DFT results

When ZnHg$_{3}$S$_{3}$Se in Pm, No. 6 is calculated with MACE-MPA-0 (machine-learned potential), the G$_{H}$ is 15.77 GPa, the Hill-averaged Young's modulus is 42.62 GPa, the highest Gamma-point phonon wavenumber of the calculated cell is 266.0 1/cm, the ν$_{H}$ is 0.351, the polycrystalline longitudinal elastic wave velocity v$_{l}$ is 3.203 km s⁻¹ and the v$_{t}$ (polycrystal) is 1.534 km s⁻¹. We ran r²SCAN on rhombohedral LaPdO3 in R-3c and found that its worst-axis ρ$_{0λ}$ is 20.2 ×10⁻¹⁶ Ω m² and its spin polarization of the current is 25 %.